First-principles data

r²SCAN gives ZrCuSn2 (P4/nmm, tetragonal) a vibrational contribution to the entropy at 50 K of 20.4 J/(mol K), a vibrational contribution to the entropy at 100 K of 59.6 J/(mol K), a vibrational contribution to the entropy at 200 K of 118.0 J/(mol K), a vibrational contribution to the entropy at 298 K of 155.6 J/(mol K), a vibrational contribution to the entropy at 600 K of 224.0 J/(mol K) and a vibrational contribution to the entropy at 1000 K of 274.8 J/(mol K).